{"compound": "InCu2Ca", "space_group": "#225", "method": "r2SCAN", "conventional cell volume (Z = 4) [Å³]": 292.8, "volume per atom [Å³]": 18.30}
{"compound": "WZ indium phosphide", "method": "SevenNet-0 (machine-learned potential)", "unit cell volume [Å³]": 105.4, "number of formula units Z": 2, "volume per atom [Å³]": 26.35}
{"compound": "La2O3 (lanthanum oxide)", "space_group": "#60", "method": "r2SCAN+D3(BJ)+SOC", "cell volume V [Å³]": 341.8, "number of formula units Z": 4}
{"compound": "inverse spinel nickel ferrite", "space_group": "#74", "method": "HSEsol", "volume of the unit cell [Å³]": 281.4, "number of atoms in the cell": 28}
{"compound": "PdSe (palladium(II) selenide)", "space_group": "#84", "method": "PBEsol", "volume of the conventional unit cell [Å³]": 311.5, "number of atoms in the cell": 16}
{"compound": "PdCuAl2", "space_group": "Fm-3m", "method": "r2SCAN", "unit cell volume [Å³]": 217.5, "number of atoms in the cell": 16}
{"compound": "SnPbBiLaO6", "space_group": "#146", "method": "vdW-DF", "unit cell volume (hexagonal axes, Z = 3) [Å³]": 521.6}
{"compound": "chalcopyrite copper gallium telluride", "space_group": "#122", "method": "PBEsol", "cell volume (16 atoms) [Å³]": 428.1}
{"compound": "SnMg", "space_group": "#187", "method": "MS2", "unit cell volume (2 atoms) [Å³]": 47.34}
{"compound": "LuBaP2O8", "space_group": "#164", "method": "BEEF-vdW", "volume of the conventional unit cell (12 atoms) [Å³]": 195.9}
{"compound": "ScLiCs2Cl6", "space_group": "#166", "method": "r2SCAN+rVV10", "unit cell volume (hexagonal axes, Z = 6) [Å³]": 1610}
{"compound": "Sb3AlP4", "space_group": "P-4m2", "method": "PBEsol", "volume of the conventional unit cell [Å³]": 202.4, "number of formula units Z": 1}
{"compound": "PtPd2B", "space_group": "#62", "method": "r2SCAN", "cell volume V (16 atoms) [Å³]": 219.2, "volume per atom [Å³]": 13.70}
{"compound": "ferroelectric perovskite cadmium titanate", "space_group": "#33", "method": "HSEsol", "cell volume [Å³]": 213.4, "number of formula units Z": 4}
{"compound": "Sc3CaO5", "space_group": "#63", "method": "PBE", "cell volume (Z = 4) [Å³]": 431.6}
{"compound": "SnSrSiO5", "space_group": "#15", "method": "r2SCAN", "volume of the conventional unit cell (Z = 4) [Å³]": 413.4}